Computed values

1. ordered Hf0.5Zr0.5O2 [Pc, #7], tungsten-on-hafnium substitution complexed with an yttrium-on-zirconium substitution, chemically ordered alloy: DFT-HSE06 (remark: some electrons of W_Hf–Y_Zr(-5) may be the host's own; some electrons of W_Hf–Y_Zr(-7) may be the host's own; W_Hf–Y_Zr(-7) may not be converged) transition level above valence band (-5/-7) 5.55 eV, transition level below conduction band (-5/-7) 0.03 eV
2. Ca2MgO3 [P-3m1], O vacancy, site 2d at 1/3 2/3 0.85: r2SCAN with HSE06 band edges (remark: further charges may be stable) transition level above valence band (+2/+1) 2.52 eV, transition level below conduction band (+2/+1) 3.21 eV, transition level above valence band (+1/0) 3.96 eV, transition level below conduction band (+1/0) 1.78 eV
3. Te2O3F2 [P-1, #2], tellurium vacancy, Wyck. 2i, x/a = 0.12, y/b = 0.4, z/c = 0.22: DFT-HSE06 transition level above valence band (0/-4) 2.17 eV, transition level below conduction band (0/-4) 2.49 eV
4. Ti3Pb2O8 [C2/m, #12], oxygen vacancy, 8j, frac. coords. 0.09 0.23 0.89: DD-RSH-CAM (remark: further charges may be stable) transition level above valence band (+2/+1) 2.57 eV, transition level below conduction band (+2/+1) 1.10 eV, transition level above valence band (+1/0) 3.33 eV, transition level below conduction band (+1/0) 0.34 eV
5. Hf3GeO8 [P-43m, #215], hafnium self-interstitial: DD-RSH-CAM transition level above valence band (+4/+3) 3.77 eV, transition level below conduction band (+4/+3) 3.43 eV, transition level above valence band (+3/+2) 4.14 eV, transition level below conduction band (+3/+2) 3.07 eV
6. Ga7BN8 [Cm], Si on Ga's site, site 2a at 0.52 0 0.0: DFT-HSE06 transition level above valence band (+1/0) 3.40 eV, transition level below conduction band (+1/0) 0.03 eV
7. B2AsP [P-4m2, #115], hydrogen interstitial: DD-RSH-CAM transition level above valence band (+1/0) 0.73 eV, transition level below conduction band (+1/0) 1.06 eV, transition level above valence band (0/-1) 1.54 eV, transition level below conduction band (0/-1) 0.24 eV
8. orthorhombic perovskite SnSrO3 [Pnma, #62], strontium vacancy: DFT-HSE06 transition level above valence band (+2/+1) 0.62 eV, transition level below conduction band (+2/+1) 2.91 eV, transition level above valence band (-1/-2) 0.95 eV, transition level below conduction band (-1/-2) 2.59 eV
9. Ba3ZnNb2O9 [P-3m1], Ba vacancy, site 2d at 1/3 2/3 0.34: r2SCAN with HSE06 band edges (remark: further charges may be stable) transition level above valence band (+4/+3) 0.34 eV, transition level below conduction band (+4/+3) 4.01 eV, transition level above valence band (+3/-2) 0.93 eV, transition level below conduction band (+3/-2) 3.43 eV
10. amorphous Si4N2O5, hydrogen-on-oxygen substitution, mean of the individual site values: DFT-r2SCAN (remark: the same calculation in HSE06 failed its lab check in oxides; a learned potential made the glass) transition level above valence band (+1/0) 1.97 eV, transition level above valence band (0/-1) 2.41 eV, transition level above valence band (+1/-1) 2.19 eV
11. BeZnSe2 [I-42d, #122], aluminum-on-beryllium substitution: DD-RSH-CAM transition level above valence band (+1/-1) 3.56 eV, transition level below conduction band (+1/-1) 0.48 eV
12. TiBaO3 [C222_1, #20], samarium-on-barium substitution, on the 8c site with fractional coordinates (0.01, 0.33, 0.1): DFT-HSE06 (remark: further charges may be stable; 4f levels left out) transition level above valence band (+1/0) 3.47 eV, transition level below conduction band (+1/0) 0.14 eV